First-principles data

When molybdenum tribromide (MoBr3) (Pmmn) is calculated with BLYP (remark: it relaxed far from the starting structure; in its own antiferromagnetic order), the net magnetic moment μ is 0.00 μB per atom. We ran r²SCAN+U on Ba3Ni2SeO9 (P3m1) and found that its E_form is -1.93 eV per atom. We ran r2SCAN meta-GGA on La2Pt9Zn (Cmmm) and found that its interband part of Im ε(ω) at a photon energy of 0.5 eV is 82, its interband part of Im ε(ω) at a photon energy of 0.75 eV is 61, its interband part of Im ε(ω) at a photon energy of 1 eV is 42, its interband part of Im ε(ω) at a photon energy of 1.25 eV is 38, its interband part of Im ε(ω) at a photon energy of 1.5 eV is 30 and its interband part of Im ε(ω) at a photon energy of 2 eV is 24. When Sc2Mg5Zr (I4/mmm) is calculated with r2SCAN meta-GGA, the m(Sc) is 0.33 Bohr magnetons and the m(Zr) is -0.08 Bohr magnetons.